CrTiO3 (space group P1) | r2SCAN+U and HSE06 | largest ωLO among the polar modes: 734 1/cm
RhZnBa₂O₆ (space group Fm3̄m, no. 225) | r2SCAN and HSE06 | largest ωLO among the polar modes: 661 1/cm
Mo₂GdCsO₈ (space group P2/c, no. 13) | r2SCAN and HSE06 | largest ωLO among the polar modes: 966 1/cm
CoSr₂F₆ (space group P2₁/c, no. 14) | r2SCAN+U and HSE06 | largest ωLO among the polar modes: 485 1/cm
trigonal zirconium molybdate (space group P3̄1c, no. 163) | r2SCAN and r2SCAN+rVV10 (remark: has imaginary modes) | largest ωLO among the polar modes: 1021 1/cm
MnTiS₃O₁₂ (space group R3c, no. 161) | r2SCAN+U and HSE06 | largest ωLO among the polar modes: 1307 1/cm
AuAgY₂O₄ (space group P6̄m2, no. 187) | r²SCAN | largest ωLO among the polar modes: 680 1/cm
Sr4CoSbO8 (space group Cmmm) | r2SCAN+U and HSE06 (remark: has imaginary modes) | largest ωLO among the polar modes: 747 1/cm